Calculated properties

tetragonal Mg2BaP2 (I4/mmm)
functional: PET-MAD-S 1.6 (machine-learned potential)
atomic volume: 24.2 A^3/atom

monoclinic InCl3 (indium(III) chloride) (C2/m)
functional: HSE06+D3
E_f: -1.34 eV per atom
experiment: formation enthalpy = -128.4 kcal/mol (298 K)

PtSeS (P3m1), electrons
functional: HSE06+SOC
maximum PF/τ at room temperature with a Seebeck coefficient of at least 100 μV/K in magnitude: 33 ×10¹⁰ W/(m K² s)

orthorhombic Ni3Ba2Si5 (Ibam)
functional: DFT-r2SCAN
real relative permittivity (n² − k²) at 633 nm: 3.8
imaginary part of the dielectric function at 633 nm: 14

Ca2OS (R-3m)
functional: DFT-HSE06
calculated E_g (direct): 4.125 eV

CsCoUSe3 (P21/m)
functional: r2SCAN+rVV10
magnitude of m_s(Co) with SOC: 2.06 Bohr magnetons
magnitude of m_s(U) with SOC: 2.05 Bohr magnetons

monoclinic Au2CoF8 (C2/m)
functional: r2SCAN+U+rVV10
magnitude of m_s(Co) with SOC: 2.96 Bohr magnetons
total spin moment M_spin with spin–orbit coupling (SOC): 3.71 μB per formula unit

rock-salt CdS (Fm-3m), self-trapped electron
functional: DFT-r2SCAN
remark: no self-trapped carrier was found
trapping energy E_trap: 0.00 eV